Computed values

1. Hf2SnSiO8 (Cmm2): r2SCAN lowest zone-center optical phonon frequency (negative if imaginary) 77.56 cm-1
2. RhCo3Zn4 (P4/mmm): PBEsol lowest zone-center optical phonon frequency (negative if imaginary) 26.06 cm-1